Computed values

* YNiRuIrPdZn (Cm, monoclinic): r2SCAN ΔEf -0.5 eV per atom
* Sc2Fe3Co (R-3m): r2SCAN R(450 nm) 51 %, R(550 nm) 57 %, R(633 nm) 62 %, R(650 nm) 63 %
* Sr7Hf(BO3)6 (R-3, rhombohedral), Be-for-B substitution: r2SCAN with HSE06 band edges number of unpaired electrons in the +1 charge state 0.00, number of unpaired electrons in the 0 charge state 1, number of unpaired electrons in the -1 charge state 0.00
* Ba2AlSnTe5 (Cmc2_1, orthorhombic): r2SCAN+rVV10 atomic volume 35 Å³/atom
* BaMg3Rh2 (Cmcm, orthorhombic): r2SCAN Im ε_inter at ħω = 3 eV 7.0, Im ε_inter at ħω = 5 eV 3.8
* AlPSSe3 (P1, triclinic): r2SCAN (remark: doubtful) hole conductivity effective mass (directional harmonic mean) 0.878 m_e
* Nd4Rh4Ge3 (C2/c): r2SCAN G 39.0 GPa, E 104 GPa, lateral contraction ratio ν 0.34, density ρ 8.85 g/cm3, B 106 GPa, universal anisotropy 0.38
* Be4TeO7 (F-43m, cubic), for T = 300 K: r2SCAN frequency below which phonons contribute 50% of κL in 100 nm grains 177 cm⁻¹, frequency below which phonons contribute 90% of κL in 100 nm grains 471 cm⁻¹
* ordered LiHgP0.5Sb0.5 (R3m, rhombohedral), ε_[1-100] = -1%, uniaxial: PET-MAD-S 1.6 (machine-learned potential) lowest optical-branch frequency at the BZ center (negative for an imaginary mode) 22.89 cm⁻¹
* Cs3NaCa2F9 (P-3m1, trigonal): r2SCAN average QTAIM atomic volume of Cs 33.0 Å³, average QTAIM atomic volume of Na 8.0 Å³, average QTAIM atomic volume of Ca 11.3 Å³, average QTAIM atomic volume of F 16.4 Å³
* beta-hafnium molybdate: HSE06 calculated band-gap energy 4.4 eV
* HfGeSe (P4/nmm, tetragonal): r2SCAN ΔEf -1.0 eV per atom
* KLiPaS3 (Cmcm, orthorhombic): r2SCAN ΔEf -1.8 eV per atom
* ordered Cs1.5Rb0.5AuP (Pm, monoclinic), biaxial ε∥ = +3%, (001) plane: r2SCAN+SOC atomic volume 35 Å³/atom
* LaVO4 (P21/c), temperature: 300: r2SCAN max. principal κL (300 K, BTE, r2SCAN) 2.55 W/m-K, mean κ_lat at room temperature with no phonon–isotope scattering (r2SCAN phonon BTE) 2.21 W/m-K, 4-phonon to total scattering rate ratio for heat-carrying modes (phonon BTE, r2SCAN, 300 K) 8.2 %, Λ50 at room temperature (phonon BTE, r2SCAN) 10.4 nm, lattice contribution to the thermal conductivity along a at room temperature (Boltzmann transport, r2SCAN functional) 1.95 W/m-K, b-axis κl at room temperature obtained by solving the BTE with the r²SCAN functional 2.13 W/m-K
* Co3O2F4 (P2_1/c, monoclinic): r2SCAN+U convex hull distance ΔE_hull 76 meV/atom, density ρ 4.86 g/cm3
* BaLaON (Pmc2_1, orthorhombic): r2SCAN Bader partial charge averaged over Ba sites 1.39 e, Bader partial charge averaged over La sites 1.84 e, Bader partial charge averaged over O sites -1.45 e, Bader partial charge averaged over N sites -1.78 e
* Sr4ZnIn (P4/mmm): r2SCAN (remark: metallic, and in good metals electrons carry most of the heat) electronic heat conductivity λe at room temperature by the Wiedemann–Franz–Lorenz law 17 W/m-K, Pugh ratio (K/G) 1.47, compressional wave velocity 3.14 km/s, transverse acoustic velocity 1.87 km/s, average sound velocity 2.07 km/s, Debye temperature 182 K, minimum lattice thermal conductivity 0.33 W/m-K
* MoPt6Zn (P4/mmm): r2SCAN CIE L* 86, a* 1, color parameter b* -2, C* value in CIELAB color space 2
* SrCa2Po3 (Immm, orthorhombic): r2SCAN+rVV10 m*h,b 0.51 m_e, effective mass of holes in the a direction 0.58 m_e, hole effective mass along c 0.58 m_e
* Cs2SrPa2O7 (I4/mmm, tetragonal): r2SCAN with spin–orbit coupling valence-band spin-splitting energy 0.00 meV, valence-band spin-splitting strength αv 0.00 eV Å, conduction-band spin splitting 0.00 meV, conduction-band spin-splitting coefficient α 0.00 eV Å
* amorphous Hf89Al11 oxynitride with 7% N: r2SCAN+rVV10 (remark: a learned potential made the glass; this method failed its lab check; its conductivities tend to be low) kAF (T = 100 K) 0.398 W/m-K, kAF (T = 150 K) 0.556 W/m-K, kAF (T = 200 K) 0.681 W/m-K, kAF (T = 250 K) 0.774 W/m-K, kAF (T = 400 K) 0.927 W/m-K, kAF (T = 500 K) 0.975 W/m-K
* CaSb2O4 (P4_2/mbc, tetragonal): HSE06 calculated band-gap energy 3.6 eV
* (001) ScMnFe surface (Imma, orthorhombic), Sc-terminated, with 2 Mn beneath: r2SCAN work function Φ 3.4 eV
* Sc10In3Sb3 (P-62m, hexagonal): r2SCAN calculated band gap including spin-orbit coupling 0.00 eV
* BiInSe3 (Cmc21): HSE06 with spin–orbit coupling relaxation-time-normalized electrical conductivity of the undoped crystal at 600 K 5.5e-05 ×10¹⁸ per Ω m s, relaxation-time-normalized electrical conductivity of the undoped crystal at 900 K 0.0048 ×10¹⁸ per Ω m s
* Zr6CoGa2H10 (P-62c, hexagonal): r2SCAN atomic volume 10 Å³/atom
* C10H14B2CdCl4N2O4 (P-1, triclinic): r2SCAN+rVV10 Bader partial charge averaged over N sites -1.36 e, Bader partial charge averaged over H sites 0.34 e, Bader partial charge averaged over Cd sites 1.23 e, Bader partial charge averaged over B sites 2.31 e, Bader partial charge averaged over C sites 0.07 e, Bader partial charge averaged over O sites -1.45 e
* γ-tantalum oxynitride, Ni interstitial defect: r2SCAN, against HSE06's band edges position of the defect's donor level below E_CBM 1.00 eV, trap depth of the deepest defect level, relative to the nearest band edge 1.55 eV
* LiBe2AlS4 (I-42m, tetragonal): HSE06 calculated Eg (direct) 4.22 eV, calculated band gap including spin-orbit coupling 4.20 eV
* BaPtSi3 (I4mm, tetragonal): r2SCAN elastic constant C11 168 GPa, elastic constant C12 62.5 GPa, elastic constant C13 60.9 GPa, elastic constant C33 161 GPa, elastic constant C44 66.9 GPa, elastic constant C66 54.9 GPa
* NbVRh6 (P4/mmm): r2SCAN width of the hyperbolic frequency range 0.00 eV, mean imaginary part of the interband dielectric function from 800 to 2500 nm 56